[PBE] perovskite BaSnO3: unit cell volume (5 atoms) = 73.48 Å³
[r2SCAN] LaNiSn (space group Pnma): unit cell volume (Z = 4) = 269.2 Å³
[r2SCAN] HfPdAs (space group P-62m): volume of the unit cell = 152.8 Å³, number of formula units Z = 3, volume per atom = 16.98 Å³
[PBEsol] CaHf4CN4 (space group R-3m): unit cell volume (hexagonal axes) = 362.7 Å³, number of formula units Z = 3
[PET-OMat-S (machine-learned potential)] Ag2CdVS2Te2 (space group Fmm2): unit cell volume (32 atoms) = 876.5 Å³, volume per atom = 27.39 Å³
[PET-OMAD-S (machine-learned potential)] SnGe (space group F-43m): volume of the conventional unit cell (8 atoms) = 228.1 Å³
[r2SCAN] VTcAl (space group I4mm): unit cell volume (Z = 2) = 84.36 Å³, volume per atom = 14.06 Å³
[r2SCAN] B-Nb2O5 (space group C2/c): unit cell volume = 338.0 Å³, number of formula units Z = 4, volume per atom = 12.07 Å³
[PBEsol+D3(BJ)] CsPS3 (space group Immm) (remark: doubtful: it relaxed to a cell whose proportions differ from the given one's by over 8%): unit cell volume = 525.4 Å³, number of formula units Z = 4
[SevenNet-0 (machine-learned potential)] RbReF6 (space group Fm-3m): unit cell volume = 843.5 Å³, number of formula units Z = 4, volume per atom = 26.36 Å³
[GFN1-xTB (tight binding)] Ga2Al2P3Sb (space group C2): cell volume V (16 atoms) = 365.0 Å³
[PBEsol] Cd3Te2Cl2 (space group I2_13) (remark: doubtful: two programs disagree under PBEsol): unit cell volume = 802.9 Å³, number of atoms in the cell = 28
[HSE06] GeS2 (space group I-42d): conventional cell volume = 296.2 Å³, number of formula units Z = 4
[r2SCAN] MnBe2B2 (space group C2/m): volume of the unit cell = 86.80 Å³, number of atoms in the cell = 10
[r2SCAN] W4Al (space group R-3m): unit cell volume (hexagonal axes) = 234.8 Å³, number of formula units Z = 3
[PBE+D3(BJ)] Ba2OS (space group R-3m): volume of the unit cell (hexagonal axes, 12 atoms) = 323.7 Å³, volume per atom = 26.97 Å³
[PBEsol] HfNbTi2O8 (space group P422): conventional cell volume = 121.3 Å³, number of atoms in the cell = 12, volume per atom = 10.11 Å³
[MACE-MPA-0 (machine-learned potential)] YScAl2O6 (space group P-3m1): conventional cell volume (Z = 1) = 113.1 Å³, volume per atom = 11.31 Å³
[r2SCAN] Nb4Os2B3 (space group Pmma): unit cell volume (Z = 2) = 229.7 Å³
[r2SCAN] Ag4SnIn (space group P4/mmm): cell volume = 117.3 Å³, number of formula units Z = 1
[MACE-MPA-0 (machine-learned potential)] PbCdSn2TeSe3 (space group Fmmm): unit cell volume = 1833 Å³, number of atoms in the cell = 64, volume per atom = 28.64 Å³
[PBEsol] Re3Co3Pt2 (space group Amm2): cell volume V (Z = 2) = 211.1 Å³
[PBEsol] ZrTiO4 (space group P2_1): unit cell volume = 122.5 Å³, number of atoms in the cell = 12
[rigid-ion Morse (force field)] Sc2ZnSnO6 (space group P-6m2): unit-cell volume (Z = 1) = 123.0 Å³
[r2SCAN] BaGa4Se7 (space group Pc): cell volume = 645.6 Å³, number of atoms in the cell = 24, volume per atom = 26.90 Å³
[CHGNet 0.3.0+D3(BJ) (machine-learned potential)] Ba2TiSnO6 (space group Pmm2): unit-cell volume = 137.8 Å³, number of atoms in the cell = 10
[GFN1-xTB (tight binding)] W3MoS2Se6 (space group Pm): cell volume = 221.9 Å³, number of formula units Z = 1, volume per atom = 18.50 Å³
[PET-OMAD-S (machine-learned potential)] CdSn3Te4 (space group R-3m): unit cell volume (hexagonal axes) = 1433 Å³, number of atoms in the cell = 48
[r2SCAN] Ta2Al4C5 (space group R-3m): cell volume (hexagonal axes) = 369.3 Å³, number of formula units Z = 3
[PBE] CdCuO2 (space group P4/mmm): unit cell volume = 47.99 Å³, number of formula units Z = 1
[PBEsol] PbGeAs2 (space group I-42d): volume of the conventional unit cell = 404.8 Å³, number of atoms in the cell = 16, volume per atom = 25.30 Å³
[r²SCAN+U] NaAlNpO5 (space group C2/c): unit cell volume = 444.5 Å³, number of formula units Z = 4